{"formula": "Ti6GaC", "sg": "R-3", "xc": "PBEsol+DMFT at 600 K with a fixed double counting", "magnetic-ion share of the DMFT DOS at the gap edge where that share is smaller (0 if gapless or if a wide band sets the gap) [%]": 0.00, "electronic heat capacity coefficient by DMFT [mJ/(mol K²)]": 25.6}
{"formula": "Sc2Ti3Si4", "sg": "P21/c", "xc": "r²SCAN+DMFT at 600 K with a fixed double counting", "magnetic-ion share of the DMFT DOS at the gap edge where that share is smaller (0 if gapless or if a wide band sets the gap) [%]": 0.00, "electronic heat capacity coefficient by DMFT [mJ/(mol K²)]": 17.19}
{"formula": "Co2PtCu2", "sg": "Cmmm", "case": "double counting: fixed, bands: r2scan, kelvin: 600", "xc": "r²SCAN+DMFT at 600 K with a fixed double counting", "magnetic-ion share of the DMFT DOS at the gap edge where that share is smaller (0 if gapless or if a wide band sets the gap) [%]": 0.00, "electronic heat capacity coefficient by DMFT [mJ/(mol K²)]": 41.5}
{"formula": "Zr2Fe3Si", "sg": "P63/mmc", "case": "double counting: fixed, bands: pbesol, kelvin: 600", "xc": "PBEsol+DMFT at 600 K with a fixed double counting", "magnetic-ion share of the DMFT DOS at the gap edge where that share is smaller (0 if gapless or if a wide band sets the gap) [%]": 0.00, "electronic heat capacity coefficient by DMFT [mJ/(mol K²)]": 96.0}
{"formula": "Fe3CuAl4", "sg": "I4/mmm", "case": "double counting: fixed, bands: r2scan, kelvin: 600", "xc": "r²SCAN+DMFT at 600 K with a fixed double counting", "magnetic-ion share of the DMFT DOS at the gap edge where that share is smaller (0 if gapless or if a wide band sets the gap) [%]": 0.00, "electronic heat capacity coefficient by DMFT [mJ/(mol K²)]": 32}
{"formula": "V8Al3", "sg": "C2/m", "xc": "r²SCAN+DMFT at 600 K with a fixed double counting", "magnetic-ion share of the DMFT DOS at the gap edge where that share is smaller (0 if gapless or if a wide band sets the gap) [%]": 0.00, "electronic heat capacity coefficient by DMFT [mJ/(mol K²)]": 33.1}
{"formula": "δ-FeAl3Si2", "sg": "Pbcn", "xc": "r²SCAN+DMFT at 600 K with a fixed double counting", "magnetic-ion share of the DMFT DOS at the gap edge where that share is smaller (0 if gapless or if a wide band sets the gap) [%]": 0.00, "electronic heat capacity coefficient by DMFT [mJ/(mol K²)]": 4.2}
{"formula": "YNi5Ga7", "sg": "Imm2", "xc": "r²SCAN+DMFT at 600 K with a fixed double counting", "magnetic-ion share of the DMFT DOS at the gap edge where that share is smaller (0 if gapless or if a wide band sets the gap) [%]": 0.00, "electronic heat capacity coefficient by DMFT [mJ/(mol K²)]": 15.3}
{"formula": "Ti3WMo2B4", "sg": "Amm2", "case": "double counting: fixed, bands: pbesol, kelvin: 600", "xc": "PBEsol+DMFT at 600 K with a fixed double counting", "magnetic-ion share of the DMFT DOS at the gap edge where that share is smaller (0 if gapless or if a wide band sets the gap) [%]": 0.00, "electronic heat capacity coefficient by DMFT [mJ/(mol K²)]": 6.32}
{"formula": "filled skutterudite KFe4Sb12", "case": "double counting: fixed, bands: r2scan, kelvin: 600", "xc": "r²SCAN+DMFT at 600 K with a fixed double counting", "magnetic-ion share of the DMFT DOS at the gap edge where that share is smaller (0 if gapless or if a wide band sets the gap) [%]": 0.00, "electronic heat capacity coefficient by DMFT [mJ/(mol K²)]": 105}
{"formula": "CoNi3Si8", "sg": "Pm-3m", "xc": "PBEsol+DMFT at 600 K with a fixed double counting", "magnetic-ion share of the DMFT DOS at the gap edge where that share is smaller (0 if gapless or if a wide band sets the gap) [%]": 0.00, "electronic heat capacity coefficient by DMFT [mJ/(mol K²)]": 5}
{"formula": "TiV2C2", "sg": "Immm", "xc": "PBEsol+DMFT at 600 K with a fixed double counting", "magnetic-ion share of the DMFT DOS at the gap edge where that share is smaller (0 if gapless or if a wide band sets the gap) [%]": 0.00, "electronic heat capacity coefficient by DMFT [mJ/(mol K²)]": 5.30}